Task: estimate the DFT (PBEsol) result for LaNbSe<sub>4</sub> (C2/c).
Answer: mean first-shell distance at the Se site 2.537 Å